DFT results

r2SCAN+rVV10 run on Ba5TeS4 (R-3m) finished: magnetic moment = 0.00 μB/formula unit
r2SCAN+rVV10 run on La2S3 (Pnma) finished: magnetic moment = 0.00 μB/formula unit
r2SCAN+U run on CdFeO2 (C2/m) finished: magnetic moment = 0.00 μB/formula unit
DFT (r2SCAN) run on LiAlVO4 (Imma) finished: magnetic moment = 0.00 μB/formula unit
DFT (r2SCAN) run on KBaOs4P4 (Cmmm) finished: magnetic moment = 0.00 μB/formula unit
DFT (r2SCAN) run on Ba2OI2 (Ibam) finished: magnetic moment = 0.00 μB/formula unit
hybrid DFT (HSE06) run on Ca2MnO3 (Immm) (remark: other calculations of this phase find no net moment) finished: magnetic moment = 3.23 μB/formula unit
r2SCAN+U run on Fe2V4O13 (P2/m) finished: magnetic moment = 0.00 μB/formula unit
DFT (r2SCAN) run on NaTaO3 (R3m) finished: magnetic moment = 0.00 μB/formula unit
DFT (r2SCAN) run on Ru3Zn2 (P-3m1) finished: magnetic moment = 0.00 μB/formula unit
DFT (r2SCAN) run on KNiCrF6 (Imma) finished: magnetic moment = 0.00 μB/formula unit
r2SCAN+U run on BaCuO2(O2) (P-1) finished: magnetic moment = 0.00 μB/formula unit
DFT (r2SCAN) run on CaTh2N2H4 (Imm2) finished: magnetic moment = 0.00 μB/formula unit
DFT (r2SCAN) run on HfTaFe3Be (P-3m1) finished: magnetic moment = 0.00 μB/formula unit
r2SCAN+rVV10 run on Ti4CoAg (P4/mmm) finished: magnetic moment = 0.52 μB/formula unit
DFT (r2SCAN) run on ZrTi2N (C2/m) finished: magnetic moment = 0.00 μB/formula unit
DFT-PBE run on LuGeF5 (P21) finished: magnetic moment = 0.00 μB/formula unit
DFT (r2SCAN) run on ScZn2 (P63/mmc) finished: magnetic moment = 0.00 μB/formula unit
r2SCAN+rVV10 run on demicheleite-(I) (BiSI) finished: magnetic moment = 0.00 μB/formula unit
DFT (r2SCAN) run on ZrAl2 (Cmmm) finished: magnetic moment = 0.00 μB/formula unit
DFT (r2SCAN) run on Ti4Co3Pt (C2/m) (remark: doubtful; another spin order may be lower) finished: magnetic moment = 4.38 μB/formula unit
r2SCAN+rVV10 run on Tl3AsO4 (P63) finished: magnetic moment = 0.00 μB/formula unit
r2SCAN+rVV10 run on ZnSbO3Cl (R-3) finished: magnetic moment = 0.00 μB/formula unit
DFT (r2SCAN) run on K2CuH2F8 (P21/c) finished: magnetic moment = 1.00 μB/formula unit